Simulation summary

Crystal; Space group; Method; Bulk modulus [GPa]
monoclinic KLi2LuSb2; C2/m, No. 12; PET-OMat-S (machine-learned potential); 25
W2NiIr9; P4/mmm; DFT-r2SCAN; 348